DFT results

r2SCAN with HSE06's shift gives amorphous zinc tungsten gallium oxide (W/(Zn+W+Ga) = 0.14, Ga/(Zn+W+Ga) = 0.13) (remark: a learned potential made the glass) a refractive index at 633 nm of 2.038. r²SCAN predicts that HfZrCTe [P-3m1] has a reflectance (450 nm) of 35 %, a reflectance (550 nm) of 42 %, a reflectance (633 nm) of 50 % and a reflectance (650 nm) of 51 %. r²SCAN predicts that Mg2GaSn [I4/mmm] (on the lattice of Mg2AlSn) has a resistivity from phonons at 300 K (in the basal plane) of 7.962 μΩ cm, a resistivity from phonons at 300 K (along c) of 12.63 μΩ cm, an electron-phonon coupling constant λ of 0.722 and an electrons' mean free path at 300 K of 9.215 nm. r²SCAN predicts that niobium subnitride [P-3m1] (no spin) has a volume of 13.7 Å³/atom. r2SCAN+rVV10 gives the LaBr3(10-11) [P6_3/m]/Bi4Te3(10-11) [R-3m] interface a work of separation of 0.289 J/m², a shortest distance across of 3.10 Å and an interface dipole of 0.391 eV. r2SCAN+rVV10 with HSE06 band edges gives the C_{As} defect in CaAs [P-62m] (site 2e at 0 0 0.29, in the growth that favours it most) (remark: further charges may be stable) a formation energy with Fermi level at valence band top (charge +1) of 3.40 eV, a formation energy with Fermi level at valence band top (charge 0) of 3.54 eV and a formation energy with Fermi level at valence band top (charge -1) of 4.14 eV. GGA-PBEsol gives Hf2ZrNi4P4 [I-42m] a density of states within about 0.4 eV of the Fermi level of 0.477 states/eV per atom. a dielectric-dependent hybrid + spin-orbit coupling predicts that the junction between Sr0.5Pb0.5Zr0.5Hf0.5O3 and CaZr0.75Sn0.25O3 on Sr0.5Pb0.5Zr0.5Hf0.5O3(001) (remark: this method failed a lab check: barrier for electrons) has an electron barrier from the first layer into the second of 0.558 eV. HSE predicts that the N_{O}-Ca_{Al} associate in α-aluminum(III) oxide (remark: Ca_Al–N_O(+5) may not be converged) has a net spin moment (charge +5) of 1 μB. r²SCAN gives Nb14VW [P4/mmm] an electrons per atom (filled shells, Nb 4d) of 4.3, a band centre from the Fermi level (filled shells, Nb 4d) of -1.72 eV, an electrons per atom (filled shells, V 3d) of 3.7, a band centre from the Fermi level (filled shells, V 3d) of -1.40 eV, an electrons per atom (filled shells, W 5d) of 4.9 and a band centre from the Fermi level (filled shells, W 5d) of -1.95 eV. r²SCAN gives Sc3PdCu8 [P3m1] a states at the Fermi level of 0.62 per eV per atom. r²SCAN gives ZrMoZn4 [F-43m] a lattice constant a of 7.103 Å, a density of 8.315 g/cm³ and a mean distance to the nearest neighbour of 2.646 Å.